Simulation summary

Calculations on Ti₂AlSn in I4̄m2, no. 119 with DFT-PBEsol yield a density of states within about 0.2 eV of the Fermi energy of 0.661 states/eV per atom, a mean Fermi velocity ⟨vF⟩ of 3.305 10⁵ m/s, a Hill-averaged shear modulus GH of 70.04 GPa, a Hill-averaged Young's modulus of 175.5 GPa, a C11 of 189.2 GPa and a C12 of 128.0 GPa.
Calculations on C11b Cr2Al in I4/mmm with HSE12 yield a density of states within about 0.2 eV of the Fermi energy of 0.377 states/eV per atom and a mean Fermi velocity ⟨vF⟩ of 5.853 10⁵ m/s.
With HISS, we obtain for ZrPS in P4/nmm a density of states within about 0.2 eV of the Fermi energy of 0.237 states/eV per atom.
Calculations on B3N2Sb in P3m1 with DFT (LDA) yield a density of states within about 0.2 eV of the Fermi energy of 0.159 states/eV per atom.